First-principles data

r2SCAN0 predicts that ZnBa35O36 in P1, no. 1 has a cell volume (Z = 1) of 1457 Å³.
r²SCAN predicts that L12 Ir3V has a volume of the conventional unit cell of 55.28 Å³, a number of atoms in the cell of 4 and a volume per atom of 13.82 Å³.